CuK2NbSe4 (Fddd), (010) face, 13.4 Å film by r²SCAN → theoretical VBM–CBM gap 1.44 eV
D019 InTi3 (P63/mmc) by r²SCAN → ħΩ_p 2.2 eV, rms Fermi velocity √⟨v_F²⟩ 0.23 ×10⁶ m/s, logarithmic average phonon frequency ω_log 19 meV, ħω̄_2 22 meV, λ⟨(ħω)²⟩ 150 meV², median phonon energy weighted by α²F(ω)/ω 21 meV
AcCuN4Zr2 (Cmcm) by r²SCAN → electron m* (∥ a) 0.53 mₑ, conduction-band effective mass along b 1.3 mₑ, electron effective mass me* along the c direction 3.1 mₑ
Cd2Cs2SSe2 (C2/m) by r2SCAN+rVV10 → conduction-band effective mass along b 0.24 mₑ, electron mass 9° off the a-axis 0.25 mₑ, electron effective mass in a direction tilted 9 degrees from the perpendicular to the ab plane 0.36 mₑ